Computed values

Task: estimate the r2SCAN result for Co1 Cu6 Ni6 Rh1 [Pm] (remark: another spin order may be lower).
Answer: net moment 6.69 μB/formula unit